First-principles data

According to HSE06, a Mg_Ge center in α-quartz germania (remark: shallow levels aren't counted) has a lowest charge at which the defect is stable of -2 e.
According to r2SCAN, the (100) face of zinc silicate (Zn2SiO4) (space group I-42m) (terminated by 2 O, with Zn2Si beneath) has a perpendicular relaxation of the outermost oxygen atoms away from the slab's central plane of 0.03 Å.
According to r2SCAN+rVV10, a BaTe (100) [Fm-3m]/CdSe (10-10) [P63mc] junction has a work of separation per unit area of 0.44 J/m^2, a smallest cross-interface atomic separation of 2.84 Å and a dipole-induced potential shift at the interface of -1.14 eV.
At the r2SCAN level, Y6Ge3S14 (space group P3) shows a C11 of 114 GPa, a C12 of 41.1 GPa, a C13 of 55.1 GPa, a C33 of 55.7 GPa, a C44 of 43.5 GPa and a C14 of 1.5 GPa.
At the HSE06+SOC level, p-type conduction in kukharenkoite-(La) (Ba2La(CO3)3F) shows a Seebeck coefficient at 600 K and a carrier concentration of 1e+18 cm⁻³ of 667 μV/K, a Seebeck coefficient at 600 K and a carrier concentration of 1e+19 cm⁻³ of 469 μV/K, a Seebeck coefficient at 600 K and a carrier concentration of 1e+20 cm⁻³ of 271 μV/K and a Seebeck coefficient at 600 K and a carrier concentration of 1e+21 cm⁻³ of 88 μV/K.
According to HSE06, CaMg6In2 (space group P4/mmm) has a formation energy from the elements of -0.13 eV atom⁻¹.
According to HSE06, interstitial Sn (Sn_i) diffusion in rhombohedral LAO (q = 0) (remark: r2SCAN's barrier changed by -0.60 eV from the smaller supercell to the larger, so it may not be converged in the cell's size) has a migration barrier in all three dimensions of 1.81 eV.
According to r2SCAN, Ti3Co4As4 (space group Pm) has a Ti-3d N(E_F) per eV per Ti atom of 0.50, a Co-3d N(E_F) per eV per Co atom of 0.51, an As-4s N(E_F) per eV per As atom of 0.008 and an As-4p N(E_F) per eV per As atom of 0.080.
At the r2SCAN+rVV10 shifted to the HSE06 gap level, C14H9ClN4O2 (space group P21) shows a refractive index n along [010] at λ = 589 nm of 1.60, a RI at 589 nm (vibration direction 41° from a) of 1.96 and a RI at 589 nm (40° from the c axis) of 2.13.
According to PBEsol, cobalt monoboride (CoB) (space group P63/mmc) (at the lattice parameters of IrB) (remark: doubtful) has a magnetic moment of 0.00 μB per atom.
At the phonons at Γ and the response to a field (r2SCAN) level, strontium polonide (SrPo) (space group Fm-3m) shows a static dielectric constant ε_s (AMSET input) of 11.3 and a ħω_po of 17 meV.
At the r2SCAN+rVV10 level, a random solid solution of MoxW1−xSe2 (x = 0.25) (space group P63/mmc) shows a V/N of 20.7 Å³ per atom.
According to r2SCAN, Ho5S7 (space group C2/m) has an ε_2 at 0.5 eV excluding the intraband (Drude) term of 1.3, an ε_2 at 0.75 eV excluding the intraband (Drude) term of 3.7, an ε_2 at 1 eV excluding the intraband (Drude) term of 4.4, an ε_2 at 1.25 eV excluding the intraband (Drude) term of 3.4, an ε_2 at 1.5 eV excluding the intraband (Drude) term of 2.8 and an ε_2 at 2 eV excluding the intraband (Drude) term of 1.2.
At the r2SCAN level, Bi4Ir2O11 (space group P-1) shows a calculated density of 9.81 g/cc.
At the r2SCAN level, Ni5RuGa6 (space group Cmmm) shows a density of states at the Fermi energy of 0.44 per eV per atom.
According to HSE06, BeSnN2 (space group Pna21) has an ε_∞ of 5.74, an optical index n of 2.40, a linear birefringence of 0.060, an electronic zero-frequency reflectivity R(0) of 0.169 and a clamped-ion polarisability of 6.40 Å³ per formula unit.
According to r2SCAN, Ca6ZnIn5 (space group Cmmm) has an ε_2 at 0.5 eV excluding the intraband (Drude) term of 22, an ε_2 at 0.75 eV excluding the intraband (Drude) term of 8.8, an ε_2 at 1 eV excluding the intraband (Drude) term of 11, an ε_2 at 1.25 eV excluding the intraband (Drude) term of 14, an ε_2 at 1.5 eV excluding the intraband (Drude) term of 17 and an ε_2 at 2 eV excluding the intraband (Drude) term of 11.
According to r2SCAN, ZnS (space group P3m1) has a specific heat capacity at 300 K of 0.465 J/g·K.
At the r2SCAN+rVV10 with HSE06 band edges level, a H_i center in CdSbP (space group C2) shows a donor level (+1/0) above E_v of 0.70 eV and a donor level (+1/0) below E_c of 0.01 eV.
At the r2SCAN level, Co2ZnGe2 (space group Pmma) shows a Co-3d N(E_F) per eV per Co atom of 0.53, a Zn-3d N(E_F) per eV per Zn atom of 0.009, a Ge-4s N(E_F) per eV per Ge atom of 0.026 and a Ge-4p N(E_F) per eV per Ge atom of 0.20.
At the r2SCAN shifted to the HSE06 gap level, PbPrO2Cl (space group P21/m) shows a static refractive index n(0) of 2.00, an ε_∞ of 3.99, a n at 589 nm of 2.05, a static electronic birefringence of 0.070, a Δn at 589 nm of 0.075 and an Abbe number of 25.
According to r2SCAN+rVV10, K4RhSbCl12 (space group P4/mmm) has a CBM effective mass of 0.99 m_e.
According to r2SCAN+rVV10 with HSE06 band edges, samarium on the silver site in K$_{2}$AgSbS$_{4}$ (space group Pnn2) (Wyckoff position 2a (0, 0, 0.51)) (remark: further charges may be stable) has a zero-phonon transition energy for electron capture by the q = +1 defect of 1.34 eV, a relaxation energy E_rel (electron capture, initial charge +1) of 0.69 eV, an average phonon energy for electron capture in charge state +1 of 23 meV, a lower bound on the HR factor for electron capture at charge +1 of 30.4, a classical barrier for electron capture by multiphonon emission at a center of charge +1 of 0.15 eV and a luminescence peak if a centre of charge +1 captures an electron radiatively of 0.65 eV.
According to vdW-DF3-opt2, rhombohedral antimony (space group R-3m) has a cell parameter a of 4.363 Å and a c-axis length of 11.325 Å. When it is measured, a = 4.307, c = 11.273 Å (trigonal).
According to r2SCAN, Sr2LaCu3O7 (space group Pmmm) has a V/N of 13.0 Å³ per atom.
At the r2SCAN+rVV10 level, Cs8PI5 (space group I-4) shows an energy above the ground-state hull of 3 meV atom⁻¹, a cohesion energy of 2.60 eV atom⁻¹, a calculated density of 4.15 g/cc and a SOC-corrected formation energy of -1.375 eV atom⁻¹.
According to r2SCAN, Ir8Cu (space group I4/mmm) has a formation energy from the elements of 0.08 eV atom⁻¹.
According to PBEsol, a (010)-oriented MgPb2SSe2 surface (space group Imm2) (film 8.8 angstroms in thickness) has an E_vac − E_CBM of 3.58 eV.
According to r2SCAN, La2Pt4Zn3Ge (space group P-4m2) has a perceptual lightness L* of 77, an a* value of 1, a CIELAB b* (+ yellow, − blue) of 4 and a C*_ab of 4.
According to r2SCAN, Cu4MnSi2S7 (space group C2) has a C11 of 130 GPa, a C12 of 69.9 GPa, a C13 of 53.4 GPa, a C22 of 115 GPa, a C23 of 70.8 GPa and a C33 of 133 GPa.
According to r2SCAN, Sc2Zr5O13 (space group R3) has a maximum Pockels coefficient r_max of 0.89 pm/V, a max. electro-optic FOM (n³r) of 9.59 pm/V and a maximum electro-optic figure of merit n³r/ε (ε along the field) of 0.28 pm/V.
According to r2SCAN+rVV10, CuSbTe (space group C2/m) has a plasma energy of 1.09 eV, an rms Fermi velocity ⟨v_F²⟩^(1/2) of 3.71 ×10⁵ m/s, a figure of merit ρ_0λ of 169 ×10⁻¹⁶ Ω m², a lowest plasma frequency ω_p of 0.49 eV, a largest principal value of ω_p of 1.58 eV and a resistivity × MFP along the best axis of 83.6 ×10⁻¹⁶ Ω m².